When tetragonal Sc4Pd3Ag in P4/mmm, tetragonal is calculated with r²SCAN, the avg. Bader charge (Sc) is 1.59 e, the avg. Bader charge (Pd) is -1.67 e and the avg. Bader charge (Ag) is -1.34 e.
We ran r²SCAN on monoclinic CoTeSe2 in C2/m, monoclinic and found that its avg. Bader charge (Co) is 0.59 e, its avg. Bader charge (Te) is 0.22 e and its avg. Bader charge (Se) is -0.41 e.
When trigonal nickel hexafluorosilicate (NiSiF6) in P-31c, trigonal is calculated with r²SCAN+U, the avg. Bader charge (Ni) is 1.57 e, the avg. Bader charge (Si) is 3.42 e and the avg. Bader charge (F) is -0.83 e.
When orthorhombic Zr6FeNi in Amm2, orthorhombic is calculated with r²SCAN, the avg. Bader charge (Zr) is 0.63 e, the avg. Bader charge (Fe) is -1.86 e and the avg. Bader charge (Ni) is -1.91 e.